crystal  space group  theory  calculated least direct gap [eV]
Ca3CrN3  Cmcm  HSE06  1.71